{"compound": "(110) Sc2VIr5B2 surface", "space_group": "P4/mbm, tetragonal", "system": "a half-occupied layer of V termination above ScIr2", "method": "DFT-r2SCAN", "mean in-plane tensile surface stress [N/m]": 4.8}
{"compound": "AgAlO2", "space_group": "P63/mmc", "system": "-1% biaxial strain in the (0001) plane", "method": "r2SCAN0", "calculated direct gap Eg,dir [eV]": 5.190}
{"compound": "NaAlSe2", "space_group": "I4/mcm, tetragonal", "method": "PET-MAD-S 1.6 (machine-learned potential)", "Hill-averaged shear modulus GH [GPa]": 14.73, "polycrystalline Young's modulus (Hill) [GPa]": 38.35, "C11 [GPa]": 38.57, "C12 [GPa]": 32.15, "C13 [GPa]": 11.16, "C33 [GPa]": 116.3}
{"compound": "ordered W0.5Mo0.5", "space_group": "P4/nmm, tetragonal", "method": "DFT-r2SCAN", "N(EF) [per eV per atom]": 0.47}
{"compound": "RaTa2O6", "space_group": "Cmcm", "method": "DFT-HSE06", "calculated minimum direct band gap [eV]": 4.50, "bandgap calculated with spin–orbit coupling (SOC) [eV]": 4.44}
{"compound": "Nb3BAs", "space_group": "Cmcm, orthorhombic", "method": "DFT-r2SCAN", "average interband dielectric loss factor ε″ over the 800–2500 nm band": 43}
{"compound": "Ba4Pd3", "space_group": "I-43d, cubic", "system": "neutral Ba self-interstitial (Ba_i), calculated in a cell of 28 atoms", "method": "DFT-r2SCAN", "density of states within about 0.4 eV of the Fermi energy [states/eV per atom]": 0.606}
{"compound": "Ta3Mo2Ir", "space_group": "Cmmm, orthorhombic", "system": "193Ir Mössbauer spectrum", "method": "DFT-r2SCAN", "isomer shift (IS) at the Ir site relative to Ir metal [mm/s]": 1.27}
{"compound": "SrCo2B2", "space_group": "Fddd, orthorhombic", "method": "PBEsol+DMFT", "largest long-lived d-shell local moment in the paramagnetic state [μ_B]": 0.051, "max. d-shell μ_inst [μ_B]": 1.389, "ratio of the quasiparticle effective mass to the band mass": 1.186}
{"compound": "Zr2Cu2Sn", "space_group": "Cmmm, orthorhombic", "method": "DFT-r2SCAN", "closest Cu–Cu contact distance [Å]": 2.48, "closest Cu–Sn contact distance [Å]": 2.65, "closest Zr–Cu contact distance [Å]": 2.76}
{"compound": "NiAs-type PtSb", "space_group": "P63/mmc, hexagonal", "method": "DFT-r2SCAN", "SC gap [meV]": 0.29, "relative variation of the superconducting energy gap Δ [%]": 87, "London length λL [nm]": 39, "superconducting coherence length [nm]": 370, "γ (with electron-phonon mass enhancement) [mJ/(K² mol of formula units)]": 3.6, "density of states at the Fermi level for both spins [per eV per atom]": 0.46}
{"compound": "ZnGa2SeSTe2", "space_group": "P1, triclinic", "system": "(100) biaxial strain, ε = -3%", "method": "DD-PBE0", "calculated band gap Eg [eV]": 2.04}
{"compound": "Ti10O13", "space_group": "C2/m, monoclinic", "method": "r2SCAN+U", "average volume per atom [Å³ per atom]": 10.5}
{"compound": "La27Ir17Au", "space_group": "P1, triclinic", "system": "Au in dilute solid solution", "method": "DFT-r2SCAN", "dopant solution energy [eV]": -1.34, "dopant solution enthalpy ΔH_sol at the solid solubility limit [eV]": 0.17, "ΔV per solute atom [Å³]": 7.2}
{"compound": "Ca3Zn2Sn4", "space_group": "C2/m", "system": "(001) surface, ending in Ca over ZnSn", "method": "DFT-r2SCAN", "workfunction [eV]": 3.09}
{"compound": "BiCrS2", "space_group": "R-3m, rhombohedral", "method": "r2SCAN + SOC", "magnetocrystalline anisotropy energy [meV per magnetic atom]": -0.11}
{"compound": "NiPt8Au2", "space_group": "C2/m, monoclinic", "method": "DFT-r2SCAN", "Ni 3d orbital occupancy per atom": 8.6, "mean energy of the filled nickel 3d states measured from the Fermi level [eV]": -2.52, "Pt 5d orbital occupancy per atom": 9.0, "mean energy of the filled platinum 5d states measured from the Fermi level [eV]": -3.24, "Au 5d orbital occupancy per atom": 9.7, "mean energy of the filled gold 5d states measured from the Fermi level [eV]": -4.42}
{"compound": "Bi2Te3-type In2Te3", "method": "r2SCAN+rVV10", "N(EF) [per eV per atom]": 0.22}
{"compound": "ordered Ta0.5Nb0.5Mn", "space_group": "P4/mmm, tetragonal", "method": "DFT-r2SCAN", "D(EF) with spin-orbit interaction [per eV per atom]": 0.25, "E_coh (SOC) [eV atom⁻¹]": 5.14}
{"compound": "Mg11Mn2O13", "space_group": "Immm, orthorhombic", "method": "r2SCAN+U", "ΔHf [eV atom⁻¹]": -2.87}
{"compound": "Pm-3m BaZrO3(110) on Pm-3m BaSnO3(110), fit 2", "method": "r2SCAN+rVV10", "work of separation W_sep [J m-2]": 3.41, "minimum distance across the interface d_min [Å]": 2.05, "potential step due to the interface dipole [eV]": -0.254}
{"compound": "Nb4InB2P", "space_group": "P-6m2", "method": "DFT-r2SCAN", "remark": "metallic, and in good metals electrons carry most of the heat", "ratio of bulk modulus to shear modulus": 1.62, "longitudinal sound velocity vL [km s⁻¹]": 6.60, "vt [km s⁻¹]": 3.84, "average sound speed v_avg [km s⁻¹]": 4.26, "Debye temp. [K]": 510, "minimum lattice thermal conductivity [W m⁻¹ K⁻¹]": 1.3}
{"compound": "Co4Pd6Pt4Be", "space_group": "I4/mmm, tetragonal", "system": "double counting: fixed, bands: pbesol, kelvin: 600", "method": "PBEsol+DMFT at 600 K with a fixed double counting", "magnetic-ion character at the poorer band edge in DMFT, set to 0 if gapless or if a wide band determines the gap [%]": 0.00}
{"compound": "KLiN2H4S2O6", "space_group": "P21, monoclinic", "method": "DFT-r2SCAN", "electron effective mass at 8° from the a axis [m0]": 0.57, "electron effective mass along b [m0]": 0.58, "effective electron mass at 8° to the ab-plane normal [m0]": 0.60}
{"compound": "TlBiBr4", "space_group": "C2/c", "method": "r2SCAN+rVV10", "hole mass 10° off the ab-plane normal [m0]": 0.87, "valence-band hole effective mass at an angle of 10° to a [m0]": 3.2, "hole effective mass along [010] [m0]": 3.8}
{"compound": "GdNiO2", "space_group": "P4/mmm", "method": "DFT-r2SCAN", "net magnetic moment μ [μ_B/atom]": 1.99}
{"compound": "ScTaIr2Sb2", "space_group": "Pmn21", "method": "DFT-r2SCAN", "mh* (∥ a) [m0]": 0.30, "mh* (∥ c) [m0]": 0.71}
{"compound": "Fr4KCl5", "space_group": "Immm, orthorhombic", "method": "r2SCAN+rVV10", "electron effective mass mn* (density of states) [m0]": 0.37, "NC (300 K) [cm^-3]": 5.7e+18, "CB1–CB2 separation [eV]": 0.88, "effective hole mass [m0]": 6.5, "hole density-of-states effective mass [m0]": 17, "Nv at 300 K [cm^-3]": 1.7e+21}
{"compound": "CuAlSeS", "space_group": "I212121", "system": "Se vacancy", "method": "DFT-HSE06", "(2+/0) level relative to the valence band maximum [eV]": 0.53, "(2+/0) level's depth below the conduction band minimum [eV]": 2.10, "(0/1-) level relative to the valence band maximum [eV]": 1.78, "(0/1-) level's depth below the conduction band minimum [eV]": 0.85, "(1-/2-) level relative to the valence band maximum [eV]": 2.36, "(1-/2-) level's depth below the conduction band minimum [eV]": 0.26}
{"compound": "Ti2MoAl", "space_group": "P4/mmm", "method": "rev-vdW-DF2", "ΔHf [eV atom⁻¹]": -0.34}
{"compound": "Ag2HgSiO4", "space_group": "Fmm2", "system": "electrons", "method": "r2SCAN + SOC", "remark": "The undoped crystal's own electrons and holes change the coefficient by 10 μV/K or more up to 10¹⁹ per cm³ at 300 K, up to 10¹⁹ at 600 K and up to 10²⁰ at 900 K, and the second set's often at heavier doping and lower temperature too. Those values hang on the gap, and on giving electrons and holes the same relaxation time. r2SCAN usually makes a gap too narrow. HSE06 gives these bands a gap of 1.09 eV", "Seebeck coefficient S at T = 300 K and doping concentration 1e+18 cm⁻³ [μV/K]": -94, "Seebeck coefficient S at T = 300 K and doping concentration 1e+19 cm⁻³ [μV/K]": -114, "Seebeck coefficient S at T = 300 K and doping concentration 1e+20 cm⁻³ [μV/K]": -48}
{"compound": "LaInO3", "space_group": "P21/m", "system": "at 300 K", "method": "DFT-r2SCAN", "median group speed of heat-carrying modes in the direction of best heat conduction [km s⁻¹]": 2.5, "median heat-carrier lifetime in the most thermally conductive direction [ps]": 15}